We ran DFT (r2SCAN) on Zn2Ti3O8 (space group P4332) (remark: without LO-TO splitting) and found that its highest optical phonon frequency at Γ is 738 cm-1.

We ran rev-vdW-DF2 on NOBrF4 (space group I4cm) (pressurized to 1 GPa) (remark: doubtful: two programs disagree under rev-vdW-DF2) and found that its directionally averaged hole effective mass (harmonic mean) is 6.095 m_e.

We ran DFT (r2SCAN) on Co4Rh (space group I4/m) and found that its heat of formation is 0.01 eV/atom.

We ran DFT (r2SCAN) on a (101) surface slab of Ru2EuAs2 (thickness ~8 Å, Sb replacing the outermost As atoms) and found that its density of states within about 0.2 eV of the Fermi energy is 1.091 states/eV per atom, its spin polarization near EF is 34.40 % and its maximum site-projected spin moment is 6.470 μB.